Calculations on TaRh6Be5 (space group Immm) with r2SCAN yield a states at Fermi level with spin-orbit coupling of 0.23 per eV per atom and a cohesive energy with spin-orbit coupling of 5.51 eV/atom.